DFT results

## RbNbCl6 (space group R-3)
PBEsol results
unit-cell volume (hexagonal axes, Z = 3): 658.5 Å³
volume per atom: 27.44 Å³

## ordered IrIn0.5Ga0.5 (space group P4/mmm)
AM05 results
unit-cell volume (4 atoms): 60.35 Å³

## PtAlNbO6 (space group Pbcn)
r2SCAN+rVV10 results
unit-cell volume: 368.6 Å³
number of atoms in the cell: 36
volume per atom: 10.24 Å³

## perovskite GdScO3
LAK results
unit-cell volume (20 atoms): 256.6 Å³

## WTiS2Se2 (space group P3m1)
PBE+D3(BJ) results
unit-cell volume: 114.5 Å³
number of formula units Z: 1

## CsMg2Se2Br (space group Pmc21)
r2SCANh results
unit-cell volume (12 atoms): 379.6 Å³

## wurtzite CuI (space group P63mc)
HSE06 results
unit-cell volume (Z = 2): 113.3 Å³

## La4CoPd3Ge4N4 (space group I-42m)
r2SCAN results
unit-cell volume (Z = 2): 547.0 Å³